1. Ni2FeTe4 (C2/m): r²SCAN (remark: the magnetic order is undecided) total magnetic moment per formula unit 1.72 μB